Computed values

Crystal, Space group, System, Theory, Remark, Result, measured
Cs1 O8 Pu2, P1, -, r²SCAN, -, effective density of valence states at 300 K 2.1e+21 per cm³; distance to the next valence band of its spin 0.23 eV; distance to the valence top of the other spin 0.12 eV, -
In1 La2 N3, C2/c, -, r²SCAN, -, electron mass (along b) 0.78 m_e; electron mass (at 26° from the normal to the bc plane) 0.81 m_e; electron mass (along [10−1]) 1.2 m_e, -
ordered Hf0.25Ti0.75N, Pm-3m, -, r²SCAN, -, formation energy -1.9 eV/atom, -
P2 Rh2 Sr1, I4/mmm, "neutral P_i defect, 25-atom host supercell, chemical potentials taken from the elemental phases", optB86b-vdW, doubtful: it includes the strain energy of another functional's geometry, formation energy 1.1 eV, -
Y4C5(010) [Pbam]/GaN(0001)A [P6_3mc], -, -, r2SCAN+rVV10, this method failed a lab check: work of separation, work of separation 2.82 J/m², -
3R-NbS2, R3m, -, HSE, -, sizes of the largest moments within atomic spheres (Nb) 0.50 μB, -
Rb4Ni3F10, I4/mmm, -, r2SCAN+U, -, distance to the next valence band of its spin 0.00 eV, -
"amorphous HfO2 with a largely disordered HfNi overlayer, with 2 interfacial O atoms per nm²", -, -, r²SCAN, a learned potential made the glass; this method failed its lab check, effective work function 3.611 eV, -
Gd2Mo3O12, C2/c, -, r²SCAN, -, shear modulus 29.4 GPa; Young's modulus 78.2 GPa; Poisson ratio 0.33; density 5.64 g/cm³; hydrostatic bulk modulus 74.8 GPa; universal anisotropy index 0.88, Gd2Mo3O12 (phase not stated): density = 4.58 g/cm³ (single crystal)
KNaNi2O4, C2/m, -, r2SCAN+U, -, magnetic moment 0.0 μB/atom, -
Mo1 Ta1 Ti2, Immm, -, r²SCAN, -, resistivity times mean free path along worst axis 14.4 ×10⁻¹⁶ Ω m², -
ordered CdSe0.5Te0.5, P4/nmm, -1.5% [100] uniaxial strain, LDA, -, density of states within about 0.2 eV of the Fermi level 0.386 states/eV per atom, -
Ag5 Ni2 Y4, P2/m, -, r²SCAN, -, field gradient Vzz (Ni) 6.31 ×10²¹ V/m²; field gradient's asymmetry (Ni) 0.48; quadrupole coupling size (Ni) 24.7 MHz; highest NQR line (Ni) 12.8 MHz, -
La2 Pd1 Rh3 Sn2, P3m1, -, r²SCAN, -, absorption of a small sphere in water (400 to 700 nm) 20 μm²/μm³; absorption of a small sphere in water (700 to 1350 nm) 7.0 μm²/μm³, -
Cd1 Ga1 S1 Sb1, R3m, -, r2SCAN with spin–orbit coupling, "The undoped crystal's own electrons and holes change the coefficient by 10 μV/K or more up to 10¹⁸ per cm³ at 600 K and up to 10¹⁹ at 900 K, and the second set's often at heavier doping and lower temperature too. Those values hang on the gap, and on giving electrons and holes the same relaxation time. r2SCAN usually makes a gap too narrow. HSE06 gives these bands a gap of 0.68 eV", undoped carriers of each sign (300 K) 1.7e+15 per cm³; undoped carriers of each sign (600 K) 2.1e+17 per cm³; undoped carriers of each sign (900 K) 1.5e+18 per cm³, -
Ag1 Al4 Ir1 Y2, Amm2, -, r²SCAN, -, states at the Fermi level per eV per atom of its element (Y 4d) 0.60; states at the Fermi level per eV per atom of its element (Ir 5d) 0.32; states at the Fermi level per eV per atom of its element (Ag 4d) 0.042; states at the Fermi level per eV per atom of its element (Al 3p) 0.25, -
Cu1 F6 Ta1, R-3, -, r2SCAN+U, -, formation energy -3.0 eV/atom, -
C1 Ge4, R3m, "biaxial ε∥ = +3%, (0001) plane", GFN1-xTB (tight binding), -, volume 21 Å³/atom, -
Cd1 Se1 Te4 Zn4, Cm, strained +3.6% in shear between [0001] and [1-100], GGA-PBEsol, doubtful: it relaxed to a cell whose proportions differ from the given one's by over 8%, electron effective mass 0.08 m_e, -
Co1 Ni1 Zr2, P2_1/m, at 4 gigapascals, PBEsol+DMFT, -, largest lasting moment of a d shell in the paramagnet 0.050 μB; largest instantaneous moment of a d shell 1.418 μB; mass enhancement of the quasiparticles 1.095, -
La8SnSb5, I-4, -, r2SCAN+rVV10, -, elastic constant (C11) 110 GPa; elastic constant (C12) 32.2 GPa; elastic constant (C13) 32.9 GPa; elastic constant (C33) 111 GPa; elastic constant (C44) 23.9 GPa; elastic constant (C66) 23.8 GPa, -
N12 Na3 W7, P-31m, -, r²SCAN, -, shear modulus 144 GPa; Young's modulus 353 GPa, -
C2 Ta1 Ti1, R-3m, -, r²SCAN, -, electron phonon coupling lambda 0.53; three lowest branches share of lambda 38 %; superconducting temperature 3.1 K; superconducting temperature anisotropic 3.4 K; superconducting temperature by McMillan's formula 3.8 K; superconducting temperature by Allen and Dynes formula 3.9 K, -
Ga1 Mg1 Sc1 Zn1, Pmmm, -, HISS, -, lowest optical phonon at the zone centre (negative if imaginary) 83.54 cm⁻¹, -
Ni4 Sc1, C2/m, -, r²SCAN, -, formation energy -0.3 eV/atom, -
Al2 As2 B1 P1, P3m1, -, LDA, -, hole mass (harmonic mean over directions) 0.251 m_e, -
Ag1 K1 O1, I4/mmm, "Ag_K defect, under the most favorable growth conditions for the defect", r2SCAN with HSE06 band edges, -, formation energy with Fermi level in mid gap 0.98 eV, -
As1 Bi2 Cs4 P1 Sr4, I4mm, -, HSE, without LO-TO splitting, highest zone-center phonon 185 cm-1, -
Ag4 Al3 In1 La2, P-4m2, -, r²SCAN, -, reflectance (450 nm) 45 %; reflectance (550 nm) 54 %; reflectance (633 nm) 56 %; reflectance (650 nm) 56 %, -
Cl1 In1 S4 Sb2, C2/m, "Te_Sb defect, 4i site, fractional coordinates 0.2, 0, 0.1, growth regime where this defect forms most readily", r2SCAN+rVV10 with HSE06 band edges, -, formation energy with Fermi level in mid gap 0.35 eV, -
Au2 Ba1 Ge1 S2 Se2, C2, -, HSE, -, calculated band gap 1.4 eV, -
Ag1 Ca1 La1 Pd1, F-43m, -, r²SCAN, -, elastic constant (C11) 88.9 GPa; elastic constant (C12) 44.6 GPa; elastic constant (C44) 19.4 GPa, -